Simulation summary

GGA-PBEsol gives monoclinic Ta2Nb4C3 in #8 a unit cell volume (18 atoms) of 247.4 Å³.
HSE predicts that La3GaO6 in Cmc21 has a unit cell volume of 629.2 Å³, a number of atoms in the cell of 40 and a volume per atom of 15.73 Å³.